DFT results

| Crystal | Space group | Functional | Volume of the unit cell [Å³] | Number of formula units Z |
|---|---|---|---|---|
| zinc-blende ZnS | F-43m | Stillinger-Weber (force field) | 158.0 | 4 |